{"compound": "Cu2HgSSe3Si", "space_group": "Cm", "system": "negative charge carriers (e⁻)", "method": "r2SCAN+SOC", "remark": "The undoped crystal's own electrons and holes change the coefficient by 10 μV/K or more up to 10¹⁸ per cm³ at 600 K and up to 10¹⁹ at 900 K, and the second set's often at heavier doping and lower temperature too. Those values hang on the gap, and on giving electrons and holes the same relaxation time. r2SCAN usually makes a gap too narrow. HSE06 gives these bands a gap of 1.05 eV", "(PF/τ)_max (300 K) [×10¹⁰ W/(m K² s)]": 4.8, "(PF/τ)_max (600 K) [×10¹⁰ W/(m K² s)]": 16, "(PF/τ)_max (900 K) [×10¹⁰ W/(m K² s)]": 28}
{"compound": "Al4CoLa", "space_group": "Pmma", "system": "p-type carriers", "method": "HSE06+SOC", "(PF/τ)_max (300 K) [×10¹⁰ W/(m K² s)]": 2.4, "(PF/τ)_max (600 K) [×10¹⁰ W/(m K² s)]": 6.6, "(PF/τ)_max (900 K) [×10¹⁰ W/(m K² s)]": 9.3}
{"compound": "ordered Hg0.25Zn0.75S", "space_group": "Pmn21", "system": "p-type carriers", "method": "HSE06+SOC", "maximum power factor divided by relaxation time at room temperature with a Seebeck coefficient magnitude of at least 100 μV/K [×10¹⁰ W/(m K² s)]": 7.7}
{"compound": "Lu2O3", "space_group": "Ia-3", "system": "electrons", "method": "r2SCAN+SOC", "(PF/τ)_max (300 K) [×10¹⁰ W/(m K² s)]": 2.7, "(PF/τ)_max (600 K) [×10¹⁰ W/(m K² s)]": 7.4, "(PF/τ)_max (900 K) [×10¹⁰ W/(m K² s)]": 13}
{"compound": "Ga2MoO6", "space_group": "P42/mnm", "system": "negative charge carriers (e⁻)", "method": "r2SCAN+SOC", "remark": "The undoped crystal's own electrons and holes change the coefficient by 10 μV/K or more up to 10¹⁸ per cm³ at 900 K, and the second set's often at heavier doping and lower temperature too. Those values hang on the gap, and on giving electrons and holes the same relaxation time. r2SCAN usually makes a gap too narrow. HSE06 gives these bands a gap of 2.00 eV", "(PF/τ)_max (300 K) [×10¹⁰ W/(m K² s)]": 4.4, "(PF/τ)_max (600 K) [×10¹⁰ W/(m K² s)]": 12, "(PF/τ)_max (900 K) [×10¹⁰ W/(m K² s)]": 21}
{"compound": "α-N4Si3", "space_group": "P31c", "system": "negative charge carriers (e⁻)", "method": "HSE06+SOC", "(PF/τ)_max (300 K) [×10¹⁰ W/(m K² s)]": 7.1, "(PF/τ)_max (600 K) [×10¹⁰ W/(m K² s)]": 21, "(PF/τ)_max (900 K) [×10¹⁰ W/(m K² s)]": 36}
{"compound": "AlSe2Tl", "space_group": "I4/mcm", "system": "negative charge carriers (e⁻)", "method": "r2SCAN+SOC", "remark": "The undoped crystal's own electrons and holes change the coefficient by 10 μV/K or more up to 10¹⁸ per cm³ at 900 K, and the second set's often at heavier doping and lower temperature too. Those values hang on the gap, and on giving electrons and holes the same relaxation time. r2SCAN usually makes a gap too narrow. HSE06 gives these bands a gap of 0.79 eV", "maximum power factor divided by relaxation time at room temperature with a Seebeck coefficient magnitude of at least 100 μV/K [×10¹⁰ W/(m K² s)]": 2.6, "maximum power factor divided by relaxation time at 600 K with a Seebeck coefficient magnitude of at least 100 μV/K [×10¹⁰ W/(m K² s)]": 9.0, "maximum power factor divided by relaxation time at 900 K with a Seebeck coefficient magnitude of at least 100 μV/K [×10¹⁰ W/(m K² s)]": 20}
{"compound": "LiNbO6Sr3", "space_group": "R-3c", "system": "p-type carriers", "method": "r2SCAN+SOC", "(PF/τ)_max (300 K) [×10¹⁰ W/(m K² s)]": 16, "(PF/τ)_max (600 K) [×10¹⁰ W/(m K² s)]": 23, "(PF/τ)_max (900 K) [×10¹⁰ W/(m K² s)]": 25}
{"compound": "CsMnO4", "space_group": "Pnma", "system": "p-type carriers", "method": "HSE06+SOC", "remark": "The holes are so heavy that they may hop rather than move in bands, which the calculation assumes", "(PF/τ)_max (300 K) [×10¹⁰ W/(m K² s)]": 8.4, "(PF/τ)_max (600 K) [×10¹⁰ W/(m K² s)]": 9.5}
{"compound": "Cd4SeS3", "space_group": "R3m", "system": "electrons", "method": "HSE06+SOC", "(PF/τ)_max (300 K) [×10¹⁰ W/(m K² s)]": 1.6, "(PF/τ)_max (600 K) [×10¹⁰ W/(m K² s)]": 4.3, "(PF/τ)_max (900 K) [×10¹⁰ W/(m K² s)]": 7.8}
{"compound": "AgCdCuGeSe4", "space_group": "I-4", "system": "negative charge carriers (e⁻)", "method": "r2SCAN+SOC", "remark": "The undoped crystal's own electrons and holes change the coefficient by 10 μV/K or more up to 10¹⁸ per cm³ at 600 K and up to 10¹⁹ at 900 K, and the second set's often at heavier doping and lower temperature too. Those values hang on the gap, and on giving electrons and holes the same relaxation time. r2SCAN usually makes a gap too narrow. HSE06 gives these bands a gap of 0.76 eV", "(PF/τ)_max (300 K) [×10¹⁰ W/(m K² s)]": 0.68, "(PF/τ)_max (600 K) [×10¹⁰ W/(m K² s)]": 3.3, "(PF/τ)_max (900 K) [×10¹⁰ W/(m K² s)]": 9.2}
{"compound": "K3O3SV", "space_group": "P21/m", "system": "negative charge carriers (e⁻)", "method": "HSE06+SOC", "remark": "The electrons are so heavy that they may hop rather than move in bands, which the calculation assumes", "(PF/τ)_max (300 K) [×10¹⁰ W/(m K² s)]": 11, "(PF/τ)_max (600 K) [×10¹⁰ W/(m K² s)]": 11, "(PF/τ)_max (900 K) [×10¹⁰ W/(m K² s)]": 9.6}
{"compound": "ZnMo2O7", "space_group": "P21", "system": "electrons", "method": "HSE06+SOC", "(PF/τ)_max (300 K) [×10¹⁰ W/(m K² s)]": 11, "(PF/τ)_max (600 K) [×10¹⁰ W/(m K² s)]": 13, "(PF/τ)_max (900 K) [×10¹⁰ W/(m K² s)]": 13}
{"compound": "O6Sr3Y2", "space_group": "I4/mmm", "system": "negative charge carriers (e⁻)", "method": "r2SCAN+SOC", "(PF/τ)_max (300 K) [×10¹⁰ W/(m K² s)]": 3.3, "(PF/τ)_max (600 K) [×10¹⁰ W/(m K² s)]": 10, "(PF/τ)_max (900 K) [×10¹⁰ W/(m K² s)]": 19}
{"compound": "O2Pr2Se", "space_group": "P-3m1", "system": "p-type carriers", "method": "hybrid DFT (HSE06)", "(PF/τ)_max (300 K) [×10¹⁰ W/(m K² s)]": 13, "(PF/τ)_max (600 K) [×10¹⁰ W/(m K² s)]": 30, "(PF/τ)_max (900 K) [×10¹⁰ W/(m K² s)]": 43}
{"compound": "anti-K2NiF4-type Ca4OP2", "system": "p-type carriers", "method": "r2SCAN+SOC", "maximum power factor divided by relaxation time at room temperature with a Seebeck coefficient magnitude of at least 100 μV/K [×10¹⁰ W/(m K² s)]": 9.9}
{"compound": "AlGa2N3", "space_group": "Imm2", "system": "p-type carriers", "method": "r2SCAN+SOC", "(PF/τ)_max (300 K) [×10¹⁰ W/(m K² s)]": 26, "(PF/τ)_max (600 K) [×10¹⁰ W/(m K² s)]": 68, "(PF/τ)_max (900 K) [×10¹⁰ W/(m K² s)]": 110}
{"compound": "ordered Cd0.5Zn0.5Te0.5Se0.5", "space_group": "I212121", "system": "p-type carriers", "method": "HSE06+SOC", "(PF/τ)_max (300 K) [×10¹⁰ W/(m K² s)]": 5.6, "(PF/τ)_max (600 K) [×10¹⁰ W/(m K² s)]": 18, "(PF/τ)_max (900 K) [×10¹⁰ W/(m K² s)]": 36}
{"compound": "Br2NbSe2", "space_group": "P-1", "system": "negative charge carriers (e⁻)", "method": "HSE06+SOC", "(PF/τ)_max (300 K) [×10¹⁰ W/(m K² s)]": 12, "(PF/τ)_max (600 K) [×10¹⁰ W/(m K² s)]": 24, "(PF/τ)_max (900 K) [×10¹⁰ W/(m K² s)]": 29}
{"compound": "Nb2PdS6", "space_group": "C2/m", "system": "negative charge carriers (e⁻)", "method": "r2SCAN+SOC", "remark": "The undoped crystal's own electrons and holes change the coefficient by 10 μV/K or more up to 10²¹ per cm³ at 300 K, up to 10²¹ at 600 K and up to 10²¹ at 900 K, and the second set's often at heavier doping and lower temperature too. Those values hang on the overlap, and on giving electrons and holes the same relaxation time. r2SCAN can close a real gap. HSE06 gives these bands a gap of 0.01 eV", "(PF/τ)_max (300 K) [×10¹⁰ W/(m K² s)]": 2.0, "(PF/τ)_max (600 K) [×10¹⁰ W/(m K² s)]": 2.9, "(PF/τ)_max (900 K) [×10¹⁰ W/(m K² s)]": 4.9}
{"compound": "Pb2SiO4", "space_group": "P-1", "system": "electrons", "method": "HSE06+SOC", "(PF/τ)_max (300 K) [×10¹⁰ W/(m K² s)]": 15, "(PF/τ)_max (600 K) [×10¹⁰ W/(m K² s)]": 29, "(PF/τ)_max (900 K) [×10¹⁰ W/(m K² s)]": 38}
{"compound": "HfPtSi", "space_group": "Pnma", "system": "negative charge carriers (e⁻)", "method": "r2SCAN+SOC", "remark": "The undoped crystal's own electrons and holes change the coefficient by 10 μV/K or more up to 10²⁰ per cm³ at 300 K, up to 10²⁰ at 600 K and up to 10²¹ at 900 K, and the second set's often at heavier doping and lower temperature too. Those values hang on the overlap, and on giving electrons and holes the same relaxation time. HSE06 gives these bands no gap", "(PF/τ)_max (300 K) [×10¹⁰ W/(m K² s)]": 4.3, "(PF/τ)_max (600 K) [×10¹⁰ W/(m K² s)]": 15, "(PF/τ)_max (900 K) [×10¹⁰ W/(m K² s)]": 25}
{"compound": "δ-GeS2", "system": "negative charge carriers (e⁻)", "method": "hybrid DFT (HSE06)", "(PF/τ)_max (300 K) [×10¹⁰ W/(m K² s)]": 11, "(PF/τ)_max (600 K) [×10¹⁰ W/(m K² s)]": 22, "(PF/τ)_max (900 K) [×10¹⁰ W/(m K² s)]": 30}
{"compound": "SnTeSe4", "space_group": "C2/m", "system": "electrons", "method": "r2SCAN+SOC", "remark": "The undoped crystal's own electrons and holes change the coefficient by 10 μV/K or more up to 10¹⁸ per cm³ at 300 K, up to 10¹⁹ at 600 K and up to 10²⁰ at 900 K, and the second set's often at heavier doping and lower temperature too. Those values hang on the gap, and on giving electrons and holes the same relaxation time. r2SCAN usually makes a gap too narrow. HSE06 gives these bands a gap of 0.47 eV", "(PF/τ)_max (300 K) [×10¹⁰ W/(m K² s)]": 7.3, "(PF/τ)_max (600 K) [×10¹⁰ W/(m K² s)]": 24, "(PF/τ)_max (900 K) [×10¹⁰ W/(m K² s)]": 42}
{"compound": "BaCl4Zn", "space_group": "Pbcn", "system": "negative charge carriers (e⁻)", "method": "HSE06+SOC", "maximum power factor divided by relaxation time at room temperature with a Seebeck coefficient magnitude of at least 100 μV/K [×10¹⁰ W/(m K² s)]": 2.7, "maximum power factor divided by relaxation time at 600 K with a Seebeck coefficient magnitude of at least 100 μV/K [×10¹⁰ W/(m K² s)]": 7.7}
{"compound": "Cu4SnP10", "space_group": "R3m", "system": "holes", "method": "HSE06+SOC", "(PF/τ)_max (300 K) [×10¹⁰ W/(m K² s)]": 28, "(PF/τ)_max (600 K) [×10¹⁰ W/(m K² s)]": 68, "(PF/τ)_max (900 K) [×10¹⁰ W/(m K² s)]": 99}
{"compound": "Au2BaSe2", "space_group": "I41/amd", "system": "p-type carriers", "method": "r2SCAN+SOC", "(PF/τ)_max (300 K) [×10¹⁰ W/(m K² s)]": 12, "(PF/τ)_max (600 K) [×10¹⁰ W/(m K² s)]": 28, "(PF/τ)_max (900 K) [×10¹⁰ W/(m K² s)]": 39}
{"compound": "BiCuLa2S5", "space_group": "Pnma", "system": "negative charge carriers (e⁻)", "method": "HSE06+SOC", "(PF/τ)_max (300 K) [×10¹⁰ W/(m K² s)]": 6.8, "(PF/τ)_max (600 K) [×10¹⁰ W/(m K² s)]": 13, "(PF/τ)_max (900 K) [×10¹⁰ W/(m K² s)]": 19}
{"compound": "K3O14V5", "space_group": "P31m", "system": "negative charge carriers (e⁻)", "method": "HSE06+SOC", "(PF/τ)_max (300 K) [×10¹⁰ W/(m K² s)]": 19, "(PF/τ)_max (600 K) [×10¹⁰ W/(m K² s)]": 30, "(PF/τ)_max (900 K) [×10¹⁰ W/(m K² s)]": 31}
{"compound": "BaMg2O3", "space_group": "Immm", "system": "negative charge carriers (e⁻)", "method": "HSE06+SOC", "maximum power factor divided by relaxation time at room temperature with a Seebeck coefficient magnitude of at least 100 μV/K [×10¹⁰ W/(m K² s)]": 3.4, "maximum power factor divided by relaxation time at 600 K with a Seebeck coefficient magnitude of at least 100 μV/K [×10¹⁰ W/(m K² s)]": 13}
{"compound": "La2Ag2Ti3O10", "space_group": "I4/mmm", "system": "holes", "method": "r2SCAN+SOC", "(PF/τ)_max (300 K) [×10¹⁰ W/(m K² s)]": 33, "(PF/τ)_max (600 K) [×10¹⁰ W/(m K² s)]": 47, "(PF/τ)_max (900 K) [×10¹⁰ W/(m K² s)]": 52}
{"compound": "B2Ir2Sr", "space_group": "Fddd", "system": "p-type carriers", "method": "HSE06+SOC", "(PF/τ)_max (300 K) [×10¹⁰ W/(m K² s)]": 3.5, "(PF/τ)_max (600 K) [×10¹⁰ W/(m K² s)]": 11, "(PF/τ)_max (900 K) [×10¹⁰ W/(m K² s)]": 19}